DFT-r2SCAN gives cubic intermetallic Cu₇Be (space group Fm-3m, No. 225) a volume of the conventional unit cell (Z = 4) of 354.9 Å³.

DFT-PBEsol predicts that LaCrO3 (space group R-3c) (remark: not the ground state) has a volume of the conventional unit cell (hexagonal axes) of 345.2 Å³ and a number of formula units Z of 6.

DFT-PBEsol gives HfNb3PdIn (space group P1) a volume of the conventional unit cell (Z = 2) of 214.5 Å³.

DFT (LDA) predicts that rhombohedral lead zinc telluride (PbZnTe₂) (space group R-3m, No. 166) has a volume of the conventional unit cell (hexagonal axes, 12 atoms) of 329.4 Å³ and a volume per atom of 27.45 Å³.

DFT-PBEsol predicts that tetragonal hafnium zirconium titanium nitride (Hf₂Zr₂TiN₅) (space group I4mm, No. 107) has a volume of the conventional unit cell (20 atoms) of 224.4 Å³ and a volume per atom of 11.22 Å³.

r2SCAN+U predicts that orthorhombic Mn₁₆O₃₁Se (space group Fmm2, No. 42) has a volume of the conventional unit cell (192 atoms) of 1853 Å³.

DFT-r2SCAN predicts that tetragonal beryllium fluoride (BeF₂) (space group I-4m2, No. 119) has a volume of the conventional unit cell (Z = 10) of 552.6 Å³.

PBE+U gives orthorhombic sodium niobium vanadium oxide (NaNbV₂O₈) (space group Pmmn, No. 59) a volume of the conventional unit cell of 321.8 Å³, a number of atoms in the cell of 24 and a volume per atom of 13.41 Å³.

DFT-PBE predicts that MnS (space group P-43m) has a volume of the conventional unit cell of 174.9 Å³ and a number of atoms in the cell of 8.

r2SCAN+U+rVV10 predicts that triclinic Mn₃H₁₃P₇O₁₇ (space group P1, No. 1) has a volume of the conventional unit cell of 1045 Å³ and a number of atoms in the cell of 80.

r2SCAN+rVV10 gives monoclinic strontium yttrium neptunium sulfide (Sr₂YNpS₆) (space group P2₁/c, No. 14) a volume of the conventional unit cell (Z = 2) of 509.8 Å³.

DFT-r2SCAN gives tetragonal intermetallic IrPt₄Ni₅ (space group P4/mmm, No. 123) a volume of the conventional unit cell (10 atoms) of 130.1 Å³.

Stillinger-Weber (force field) gives Zn3CdSSe2Te (space group Ima2) a volume of the conventional unit cell (32 atoms) of 789.4 Å³ and a volume per atom of 24.67 Å³.

r2SCAN+U predicts that trigonal potassium manganese rhenium oxide (K₃MnRe₂O₉) (space group P-3m1, No. 164) has a volume of the conventional unit cell (Z = 1) of 188.1 Å³ and a volume per atom of 12.54 Å³.

DFT-r2SCAN predicts that cubic barium strontium oxide (Ba₆Sr₂₁O₂₆) (space group Fm-3m, No. 225) has a volume of the conventional unit cell of 3897 Å³, a number of atoms in the cell of 212 and a volume per atom of 18.38 Å³.

CHGNet 0.3.0 (machine-learned potential) predicts that SnC (space group R3m) has a volume of the conventional unit cell (hexagonal axes) of 888.7 Å³, a number of formula units Z of 27 and a volume per atom of 16.46 Å³.

DFT-r2SCAN gives Sc3Si (space group Pm-3m) a volume of the conventional unit cell (Z = 1) of 79.76 Å³.

DFT-PBEsol predicts that orthorhombic gold tin telluride (Au₂SnTe₃) (space group Imm2, No. 44) has a volume of the conventional unit cell (Z = 2) of 382.2 Å³.

MACE-MPA-0 (machine-learned potential) gives tetragonal sodium bismuth oxide (Na₃BiO₄) (space group I-42m, No. 121) a volume of the conventional unit cell (16 atoms) of 284.9 Å³.

DFT-PBEsol gives rhombohedral tin cadmium mercury sulfide (SnCdHg₃S₅) (space group R3m, No. 160) a volume of the conventional unit cell (hexagonal axes) of 796.4 Å³ and a number of formula units Z of 3.

r2SCAN+U+rVV10 predicts that monoclinic Fe₂O₃·H₂O (space group P2/c, No. 13) has a volume of the conventional unit cell (Z = 2) of 143.2 Å³.

DFT-r2SCAN predicts that Ca2AuZn2 (space group Immm) has a volume of the conventional unit cell of 223.7 Å³ and a number of formula units Z of 2.

PET-OMat-S+D3(BJ) (machine-learned potential) gives monoclinic Bi₆SeS₅Te₃ (space group Cm, No. 8) a volume of the conventional unit cell of 850.6 Å³ and a number of formula units Z of 2.

DFT-r2SCAN predicts that hexagonal tantalum vanadium nitride (Ta₅VN₆) (space group P-6m2, No. 187) has a volume of the conventional unit cell of 250.6 Å³ and a number of formula units Z of 2.